DFT (r2SCAN) gives Pt2Ta3Ti3 (R32, no. 155) an imaginary part of the interband dielectric function at 0.5 eV of 76, an imaginary part of the interband dielectric function at 0.75 eV of 57, an imaginary part of the interband dielectric function at 1 eV of 43, an imaginary part of the interband dielectric function at 1.25 eV of 50, an imaginary part of the interband dielectric function at 1.5 eV of 50 and an imaginary part of the interband dielectric function at 2 eV of 36. HSEsol gives neutral Ge_N in antiperovskite Ca3GeN (35-atom host supercell) an electronic density of states near the Fermi level (within about 0.4 eV) of 0.490 states/eV per atom. DFT (r2SCAN) predicts that WV2O8 (Cm, no. 8) has an energy above hull (E_hull) of 25 meV/atom, a cohesive energy of the solid of 6.03 eV/atom, a density of 4.81 g/cm3 and a formation energy per atom including spin-orbit coupling of -2.388 eV/atom. DFT (r2SCAN) predicts that ordered Ba0.5Sr0.5RuO3 (Imm2, no. 44) (uniaxial [001] strain of +0.75%) has a net spin moment of 0.40 μ_B/atom. DFT (r2SCAN) gives GeNb2O6 (Cc, no. 9) a largest longitudinal piezoelectric stress constant of 1.40 C/m², a longitudinal d_max of 6.5 pC/N, a highest shear-mode piezoelectric charge coefficient of 12.0 pC/N, an abs(dh) of 6.8 pC/N, a maximum g33 over all directions of 17.7 mV m/N and a highest electromechanical coupling constant K² (thickness mode) of 2.5 %. DFT (r2SCAN) gives BiCmO2Cl2 (P4mm) a m* of holes parallel to the (001) plane of 2.5 m₀ and a hole effective mass along [001] of 29 m₀. r²SCAN with HSE06 band edges predicts that an Y5Si3 contact to 3C-SiC (110) (remark: this method failed its lab check) has an electron injection barrier of 0.40 eV and a hole injection barrier of 1.82 eV. MACE-MPA-0 (machine-learned potential) predicts that BaCo2Ge2 (I4/mmm) (remark: without LO-TO splitting) has a highest phonon wavenumber at q = 0 (without LO–TO splitting) of 269 cm⁻¹. r²SCAN shifted to the HSE06 gap gives AlAgS2 (R-3m, no. 166) an ordinary refractive index at 589 nm of 2.56 and an index of refraction for c-polarized light (589 nm) of 2.78. As measured, AlAgS2 (chalcopyrite, I-42d) has a refractive index of 2.3. DFT (r2SCAN) predicts that the (201) face of Sc4AsTe3 (Cmmm, no. 65) has a work function of 3.39 eV. DFT (r2SCAN) predicts that Sr2B2O5 (P-1, no. 2) has a B/G of 2.52, a longitudinal speed of sound of 5.50 km s⁻¹, a transverse sound velocity of 2.80 km s⁻¹, a Debye-averaged speed of sound of 3.14 km s⁻¹, a Debye temperature θD of 388 K and a κL,min of 1.1 W/m-K. hybrid DFT (HSE06) predicts that Te impurity at the As site of the NiAl(001)/GaAs(001) heterointerface (1.56×10¹⁴ cm⁻²) (remark: a coarse k-mesh; a lone dopant may differ; an idealized interface; the same calculation in r2SCAN failed its lab check on Si and Ge) has a change in electron barrier height upon doping of -0.26 eV.